First-principles data

Within r2SCAN, Ag$_5$InSc$_6$ (space group #65) is found to have a DOS at E$_F$ of 0.66 per eV per atom. The niobium–vacancy pair moving on the nickel sublattice in nickel monosilicide (NiSi) (space group #62) (orthorhombic) was studied in r2SCAN, where its [0 1 0] migration barrier equals 1.97 eV, its highest solute-jump saddle-point energy E$_{sp}$ equals 1.07 eV and its three-dimensional diffusion barrier (upper limit) equals 2.59 eV. An Al$_{Mg}$ center in ordered Mg$_{0.5}$Cd$_{0.5}$Se (space group #156) (optimal growth conditions for forming the defect) was studied in r²SCAN+rVV10 with HSE06 band edges, where its defect formation energy E^f for a mid-gap Fermi level equals -0.29 eV. Within r²SCAN+rVV10, a V$_{O}$[0] center in brucite magnesium hydroxide (space group #164) (O-rich) is found to have a defect formation energy without geometry optimisation of 5.96 eV and a change in net magnetisation of 0.0 μ_B. AlGa$_2$MnS$_6$ (space group #15) (for T = 600 K) was studied in r2SCAN, where its median mean free path of heat carriers equals 44 nm, its median group velocity of heat-carrying phonons equals 3.5 km s⁻¹ and its median relaxation time τ of the heat carriers equals 11 ps. Within r²SCAN+rVV10, C$_{13}$H$_8$Br$_2$ClNO (space group #2) is found to have a ΔE$_f$ of -0.1 eV atom⁻¹. Within GFN1-xTB (tight binding), Al$_5$In$_2$P$_7$ (space group #119) is found to have a V/N of 23 Å^3/atom. Within r2SCAN, CaCO3 (space group Pnma) is found to have an energy above the convex hull of 13 meV/atom, a cohesive energy of 6.06 eV atom⁻¹ and a ρ of 2.68 g/cm3. Experiment gives it a density of 2.93 g/cm³ (aragonite, mineral specific gravity). Experiment gives CaCO3 (R-3c) a cohesive energy of 2850 kJ/mol (standard enthalpy of atomization). Within r2SCAN, AuCaO$_6$Se$_2$ (space group #15) is found to have an energy above the convex hull of 88 meV/atom, a cohesive energy of 3.97 eV atom⁻¹, a ρ of 5.31 g/cm3 and a ΔE$_f$ with SOC of -1.210 eV atom⁻¹. HPtZr (space group #129) was studied in r2SCAN, where its Re(ε) at 633 nm equals 10 and its imaginary part of the dielectric function at 633 nm equals 15. yttrium oxytungstate (Y$_2$WO$_6$) (space group #13) was studied in r²SCAN shifted to the HSE06 gap, where its lowest photon energy with direct absorption coefficient α$_{dir}$ ≥ 1 μm⁻¹ equals 4.89 eV, its calculated absorption onset energy minus bandgap equals 0.03 eV, its lowest photon energy with direct absorption coefficient α$_{dir}$ ≥ 10 μm⁻¹ equals 5.05 eV, its α$_{dir}$(589 nm) equals 0.00 per μm and its theoretical maximum power conversion efficiency of a 0.5 μm thick solar cell from direct absorption equals 0.0 %. lead dihydride (PbH$_2$) (space group #129) was studied in HSE06, where its calculated band gap with SOC equals 0.00 eV. Mg$_3$SrY$_2$ (space group #123) was studied in r2SCAN, where its per-atom electron population of the occupied Y(4d) states equals 2.5 and its Y 4d-band center vs. E$_F$ (occupied states) equals -1.03 eV. Within PBEsol, Mo$_2$NiRh (space group #25) is found to have a density of states within about 0.2 eV of the Fermi energy of 0.761 states/eV per atom, an average v$_F$ of 3.989 10⁵ m/s, a G$_{Hill}$ of 126.2 GPa, a VRH-averaged elastic modulus E of 329.2 GPa, an isotropically averaged Drude plasma energy of 5.564 eV and a ρ$_{0λ}$ averaged over transport directions of 7.897 10⁻¹⁶ Ω m². γ-manganese dioxide (space group #12) was studied in r²SCAN+U, where its CBM effective mass equals 1.00 m_e. BaPd$_2$S$_4$ (010) (space group #11) (outermost layer a half-occupied layer of PdS$_2$, subsurface BaPdS$_2$, from the bulk band edges) was studied in HSE06, where its E$_{vac}$ − E$_{VBM}$ equals 6.3 eV. Within r2SCAN, BaSc4Al5 (space group P4/mmm) is found to have a bare conduction-electron plasma energy E$_p$ of 3.23 eV, a minimum principal-axis bare plasma energy ħω_p,min of 1.61 eV, a lowest-energy plasmon of 12.46 eV, a plasmonic quality factor −ε$_1$/ε$_2$ at 633 nm of 0.13, a solar absorptance of an opaque sample of 43 % and a luminous transmittance T$_{lum}$ for a 10 nm thin film of 21 %. Within HSE06, Br$_3$LiNaTl (space group #11) is found to have a calculated band gap of 4.5 eV. Within r2SCAN, C15 ZrCo2 (space group Fd-3m) is found to have a slope of ln(magnetic moment) vs. ln(volume) of 1.80 and a K of 166 GPa. Experimentally, it has a bulk modulus of 153 GPa. SSe$_7$TaW$_3$ (space group #156) (-1.5% axial strain in the [11$\bar{2}$0] direction) was studied in GFN1-xTB (tight binding), where its V/N equals 18 Å^3/atom. Within r2SCAN, GaLa$_5$Ru$_2$ (space group #140) is found to have a hyperbolic bandwidth of 0.00 eV and an average imaginary part of the interband relative permittivity (800–2500 nm) of 48. Within HSE06, AuO$_6$V$_2$ (space group #2) is found to have a high-frequency dielectric constant of 5.79, an optical index n of 2.41, a birefringence magnitude of 0.650, a reflectance in the transparent region below the gap of 0.170 and an electronic polarizability volume of 18.0 Å³ per formula unit. Ga$_2$HfZn (space group #123) was studied in LDA, where its ΔE$_f$ equals -0.5 eV atom⁻¹. Within r²SCAN+rVV10, ordered HgTe$_{0.5}$Se$_{0.5}$ (space group #65) is found to have a ΔE$_f$ of -0.1 eV atom⁻¹.